Simulation summary

Task: estimate the SevenNet-l3i5 (machine-learned potential) result for ZnSc₂O (R3m).
Answer: cell volume (hexagonal axes) 192.1 Å³, number of formula units Z 3 and volume per atom 16.01 Å³

Q: What does DFT (PBE) give for AuZn₂ (Fm3̄m)?
A: The unit-cell volume is 228.4 Å³ and the number of atoms in the cell is 12.

Q: What does DFT (r2SCAN) give for Ti₂VSi₂Ge (Cmmm)?
A: The cell volume is 171.3 Å³ and the number of formula units Z is 2.

Task: estimate the r²SCAN+rVV10 result for tantalum oxytrifluoride (TaOF₃) (R3m).
Answer: conventional cell volume (hexagonal axes, 45 atoms) 730.8 Å³

Task: estimate the DFT (PBEsol) result for lithium calcium germanate (Li₂CaGeO₄) (I4̄2m).
Answer: unit cell volume (Z = 2) 172.2 Å³

Q: What does SevenNet-0 (machine-learned potential) give for aluminum antimonide (AlSb) (Pmmn)?
A: The volume of the conventional unit cell (4 atoms) is 95.10 Å³ and the volume per atom is 23.78 Å³.

Q: What does DFT (r2SCAN) give for GeIn₂Te₄ (I4̄m2)?
A: The unit-cell volume (Z = 2) is 428.8 Å³ and the volume per atom is 30.63 Å³.

Task: estimate the DFT (r2SCAN) result for CoRh3Bi4P4 (P1).
Answer: unit cell volume 230.7 Å³, number of atoms in the cell 12 and volume per atom 19.23 Å³

Task: estimate the MACE-MPA-0 (machine-learned potential) result for hafnium monosilicide (HfSi) (Pm3̄m).
Answer: unit cell volume (2 atoms) 36.32 Å³

Q: What does SCAN+rVV10 give for RuIr₂ (P3̄m1)?
A: The volume of the unit cell (3 atoms) is 40.39 Å³.

Q: What does DFT (r2SCAN) give for ZrMoC₂ (R3m)?
A: The unit cell volume (hexagonal axes, 12 atoms) is 140.0 Å³.

Q: What does DFT (r2SCAN) give for Au₇Sn₂C (P1̄)?
A: The conventional cell volume (Z = 8) is 1532 Å³.

Q: What does DFT-LDA give for CdHgZn2Se4 (I-4)?
A: The unit cell volume is 393.5 Å³, the number of formula units Z is 2 and the volume per atom is 24.59 Å³.

Q: What does DFT (PBEsol) give for AgLaYAl (F4̄3m)?
A: The cell volume is 403.2 Å³ and the number of formula units Z is 4.

Q: What does DFT (PBEsol) give for Nb₅Ru (P4/mmm)?
A: The unit-cell volume (6 atoms) is 100.2 Å³ and the volume per atom is 16.71 Å³.

Q: What does DFT (r2SCAN) give for Ca₂SnGe₂ (P4/mbm)?
A: The unit cell volume (10 atoms) is 245.1 Å³ and the volume per atom is 24.51 Å³.

Q: What does PET-OMAD-S (machine-learned potential) give for RbTlSe (R3m)?
A: The cell volume (hexagonal axes) is 324.9 Å³ and the number of formula units Z is 3.

Task: estimate the DFT (r2SCAN) result for Cs₂PoF₆ (P3̄m1).
Answer: unit-cell volume (Z = 1) 186.0 Å³

Task: estimate the DFT (PBEsol) result for BiNiPd₂Te₃ (P3m1).
Answer: unit cell volume 152.3 Å³ and number of formula units Z 1

Q: What does PBE+D3(BJ) give for selenium disulfide (SeS₂) (C2)?
A: The unit cell volume is 284.8 Å³ and the number of formula units Z is 4.

Task: estimate the DFT-LDA result for ScCuIn (P6₃/mmc).
Answer: volume of the unit cell (6 atoms) 104.5 Å³

Q: What does SevenNet-l3i5 (machine-learned potential) give for SrSb₃ (C2/m)?
A: The unit cell volume is 549.3 Å³, the number of atoms in the cell is 16 and the volume per atom is 34.33 Å³.

Q: What does DFT (r2SCAN) give for Pt4Al5In (Cm)?
A: The unit cell volume is 332.6 Å³ and the number of formula units Z is 2.

Q: What does CHGNet 0.3.0 (machine-learned potential) give for Ti (Fm-3m)?
A: The unit cell volume (4 atoms) is 69.74 Å³ and the volume per atom is 17.44 Å³.